Computed values

CaC2-type BaO$_{2}$; r2SCAN shifted to the HSE06 gap; static refractive index n(0): 1.81; optical dielectric constant: 3.29; optical constant n at 589 nm: 1.84; Δn (long-wavelength limit): 0.135; refractive-index anisotropy at 589 nm: 0.138; constringence: 49; vs measured: refractive index 1.775 (at 589 nm, middle principal value)